Simulation summary

MACE-MPA-0 (machine-learned potential) run on Na2CdGeO4 [I-4] finished: unit-cell volume (Z = 2) = 242.9 Å³, volume per atom = 15.18 Å³
MACE-MPA-0 (machine-learned potential) run on intermetallic Au9Zn2 [C2/m] finished: unit-cell volume = 385.5 Å³, number of atoms in the cell = 22
PW91 run on hafnium niobium nitride HfNbN [P3m1] finished: unit-cell volume (Z = 1) = 43.83 Å³, volume per atom = 14.61 Å³
PBEsol run on intermetallic TaMoIr2 [Cmmm] finished: unit-cell volume (Z = 2) = 120.6 Å³
optB86b-vdW run on SrAu3Ga2 [P6/mmm] finished: unit-cell volume = 124.2 Å³, number of formula units Z = 1, volume per atom = 20.70 Å³
PET-OMat-S (machine-learned potential) run on intermetallic Ta3RhCo4Ir4 [P2/m] finished: unit-cell volume (Z = 1) = 165.8 Å³
rVV10 run on C10H4Br4N2 [Cc] finished: unit-cell volume (Z = 4) = 1192 Å³, volume per atom = 14.90 Å³
r2SCAN+D4 run on PtAuSbTe3 [P3m1] finished: unit-cell volume (Z = 1) = 150.2 Å³, volume per atom = 25.03 Å³